Calculated properties

HSE06 predicts that Rb3CeF6 (Fm-3m) has a calculated direct band gap of 2.76 eV.
r²SCAN gives Pd7Ge (Fm-3m, No. 225) a cell volume per atom of 15 A^3/atom.
r²SCAN predicts that Sr3Ni4Cu4 (I-43m, No. 217) has a R at λ = 450 nm of 55 %, a R at λ = 550 nm of 53 %, a R at λ = 633 nm of 57 % and a R at λ = 650 nm of 57 %.
r²SCAN+rVV10 gives Rb2Th2Se5 (Cmce, No. 64) a calculated direct band gap of 1.15 eV and a calculated electronic band gap Eg with SOC included of 0.95 eV.
vdW-DF-cx predicts that MnBr3 (R-3, No. 148) (alternating spin-up and spin-down (10-10) planes) has a net magnetization of 0.0 Bohr magnetons per atom.
r²SCAN+U+rVV10 gives Fe2(NH3)10OCl4·8NH3 (P-1, No. 2) an elastic modulus c45 of 0.0 GPa, an elastic modulus c46 of 1.1 GPa and an elastic modulus c56 of -0.7 GPa.
r²SCAN predicts that Ta2Nb4As3Bi3 (Cm, No. 8) (biaxial ε∥ = -1.5%, (100) plane) has a cell volume per atom of 20 A^3/atom.
r²SCAN predicts that MnRh2As (Immm, No. 71) has an absorption cross section per unit volume of a small sphere in water from 400 to 700 nm of 12 μm²/μm³ and an absorption cross section per unit volume of a small sphere in water from 700 to 1350 nm of 5.3 μm²/μm³.
r²SCAN+D4 predicts that an isolated sheet of LiTlCl4 (C2/m, No. 12) (2 layers thick) has a surface electron affinity (EA) of 5.7 eV.
HSE06 predicts that SrBi4Fe4TiO15 (Cm, No. 8) has a max abs(m) in Fe atomic spheres of 3.83 μ_B and a max abs(m) in O atomic spheres of 0.21 μ_B.
r²SCAN+U predicts that BaCoWO6 (C2) has a net magnetization of 0.0 Bohr magnetons per atom.
HSE06 predicts that TmMgGa (P-62m) has a Seebeck coefficient S (undoped, DOS scattering, 300 K) of -1 μV/K, a Seebeck coefficient S (undoped, DOS scattering, 600 K) of 3 μV/K and a Seebeck coefficient S (undoped, DOS scattering, 900 K) of 3 μV/K.